First-principles data

Q: What does r²SCAN+rVV10 with HSE06 band edges give for a selenium-on-zinc antisite in ordered Mg0.75Zn0.25Se (No. 215)?
A: The transition level above valence band (-1/-2) is 2.30 eV and the transition level below conduction band (-1/-2) is 0.95 eV.

Q: What does r²SCAN with HSE06 band edges give for Se vacancy in Cu2CdSiSe4 (Pmn21) (site 4b at 0.23 0.16 0.64)?
A: The zero phonon line (electron capture at charge +2) is 0.97 eV, the relaxation energy (electron capture at charge +2) is 0.30 eV, the mean phonon energy (electron capture at charge +2) is 27 meV, the lower bound on the Huang Rhys factor (electron capture at charge +2) is 11.3, the classical barrier to nonradiative capture (electron capture at charge +2) is 0.37 eV and the emission peak if radiative (electron capture at charge +2) is 0.67 eV.

Q: What does r²SCAN+SOC give for Ba3Mg2Sb4 (C2/m) (remark: The undoped crystal's own electrons and holes change the coefficient by 10 μV/K or more up to 10²⁰ per cm³ at 300 K, up to 10²⁰ at 600 K and up to 10²⁰ at 900 K, and the second set's often at heavier doping and lower temperature too. Those values, of which some even have their sign reversed, hang on the overlap, and on giving electrons and holes the same relaxation time. r2SCAN can close a real gap. HSE06 gives these bands no gap)?
A: The undoped conductivity over relaxation time (300 K) is 9.0 ×10¹⁸ per Ω m s, the undoped conductivity over relaxation time (600 K) is 13 ×10¹⁸ per Ω m s and the undoped conductivity over relaxation time (900 K) is 17 ×10¹⁸ per Ω m s.

Q: What does GGA-PBEsol give for EuAgTeF (No. 129) (+3% uniaxial strain along [110])?
A: The net magnetic moment is 1.75 μB per atom.

Task: estimate the GW (G0W0@r²SCAN) result for cubic disodium tungstate.
Answer: theoretical band gap 7.87 eV

Q: What does r²SCAN give for MgIn5Sn4 (No. 123)?
A: The volume is 26.2 Å³ per atom.

Task: estimate the r²SCAN+rVV10 with dielectric-dependent hybrid r²SCAN band edges result for a CuAlSe2(101)/AgAlS2(101) stack (remark: not checked against measurements).
Answer: valence offset (film less substrate) 1.29 eV and conduction offset (film less substrate) 0.04 eV

Task: estimate the r²SCAN result for Nb3N (No. 62).
Answer: mean Bader charge (Nb) 0.59 e and mean Bader charge (N) -1.78 e